DFT results

Formula, Symmetry, Method, mL(Co) with spins along the c direction [Bohr magnetons], Co orbital magnetic moment (spin quantization axis along a) [Bohr magnetons]
CoLaP, P63/mmc, r²SCAN with spin–orbit coupling, 0.088, 0.080